## Rb2CrO4 in Pnma, valence-band holes
r2SCAN + spin-orbit coupling results
remark: The holes are so heavy that they may hop rather than move in bands, which the calculation assumes
Seebeck coefficient at 300 K (doping 1e+18 per cm³): 776 μV/K
Seebeck coefficient at 300 K (doping 1e+19 per cm³): 578 μV/K
Seebeck coefficient at 300 K (doping 1e+20 per cm³): 382 μV/K
Seebeck coefficient at 300 K (doping 1e+21 per cm³): 195 μV/K

## (110)-oriented YZr2Ga surface in P4/mmm
r2SCAN+rVV10 results
work function: 2.91 eV

## Ag6AuGa in P4/mmm
DFT-r2SCAN results
unscreened plasma energy of free electrons: 7.04 eV
least unscreened plasma energy over polarisations: 6.77 eV
plasmonic quality −ε1/ε2 at 633 nm: 2.8
sunlight absorbed by an opaque piece: 14 %
daylight through a 10 nm film: 38 %
width of hyperbolic range: 0.00 eV

## AgInW2O8 in P2/c, substitutional Tm impurity at the Ag site
r2SCAN with HSE06 band edges results
remark: further charges may be stable; 4f levels left out
transition level above valence band (+2/+1): 2.51 eV
transition level below conduction band (+2/+1): 1.01 eV